Computed values

When Nb2SiTe4 (space group P-1) is calculated with r2SCAN+rVV10, the 4d-projected electron count per Nb site in the occupied bands is 4.4, the DOS-weighted average of E − E_VBM over occupied Nb 4d states is -2.63 eV, the 3p-projected electron count per Si site in the occupied bands is 2.7, the 5s-projected electron count per Te site in the occupied bands is 1.8, the DOS-weighted average of E − E_VBM over occupied Te 5s states is -11.55 eV and the 5p-projected electron count per Te site in the occupied bands is 4.1.
We ran r2SCAN+U on FeTi2O2(PO4)2 (space group P21/c) and found that its 2p-projected electron count per O site in the occupied bands is 5.0 and its DOS-weighted average of E − E_VBM over occupied O 2p states is -4.48 eV.